First-principles data

Within r2SCANh, monoclinic Cu₁₆B₁₆PoS₃₁ (P2) is found to have a volume of the unit cell of 916.5 Å³, a number of formula units Z of 1 and a volume per atom of 14.32 Å³.
Within MACE-MPA-0 (machine-learned potential), rocksalt CrN (Fm3̄m) (remark: not the ground state) is found to have a volume of the unit cell (8 atoms) of 69.22 Å³.
Within DFT-LDA, Li2CdIn (F-43m) is found to have a volume of the unit cell of 279.3 Å³ and a number of atoms in the cell of 16.
Within DFT (PBE), zincblende CuCl (F4̄3m) is found to have a volume of the unit cell of 159.8 Å³, a number of atoms in the cell of 8 and a volume per atom of 19.97 Å³.
Within r2SCAN meta-GGA, HfPd5Sb2 (I4/mmm) is found to have a volume of the unit cell of 301.6 Å³ and a number of atoms in the cell of 16.
Within MACE-MPA-0 (machine-learned potential), rhombohedral CaMgPtGaO₆ (R3) is found to have a volume of the unit cell (hexagonal axes) of 341.8 Å³, a number of atoms in the cell of 30 and a volume per atom of 11.39 Å³.
Within r2SCAN+rVV10, tetragonal ZrGeTe (P4/nmm) is found to have a volume of the unit cell (Z = 2) of 137.0 Å³.
Within r2SCAN meta-GGA, monoclinic Hf₂Zr₄Al₃N₃ (C2/c) is found to have a volume of the unit cell (Z = 4) of 774.2 Å³ and a volume per atom of 16.13 Å³.
CuAgInSn (P3m1) was studied in DFT (PBEsol), where its volume of the unit cell equals 82.95 Å³ and its number of formula units Z equals 1.
trigonal Hf₂SSe₃ (P3m1) was studied in rev-vdW-DF2, where its volume of the unit cell equals 146.3 Å³, its number of atoms in the cell equals 6 and its volume per atom equals 24.39 Å³.
Within DFT-LDA, tetragonal Pb₃In₂O₅Se (P4/mmm) is found to have a volume of the unit cell of 180.2 Å³, a number of formula units Z of 1 and a volume per atom of 16.38 Å³.
trigonal Li₂PdI₆ (P3̄1m) was studied in r2SCAN+rVV10, where its volume of the unit cell (9 atoms) equals 290.9 Å³ and its volume per atom equals 32.32 Å³.
Within MS2, FeB-type YNi is found to have a volume of the unit cell of 158.7 Å³ and a number of atoms in the cell of 8.
Within r2SCAN+U, Al3Cr5O12 (R3) is found to have a volume of the unit cell (hexagonal axes, 60 atoms) of 555.6 Å³.
orthorhombic FeMnCoNi (Pmmm) was studied in DFT (PBE), where its volume of the unit cell equals 47.50 Å³ and its number of formula units Z equals 1.
Within r2SCAN+rVV10, Zn2GeTe4 (I-42m) is found to have a volume of the unit cell (Z = 2) of 423.1 Å³.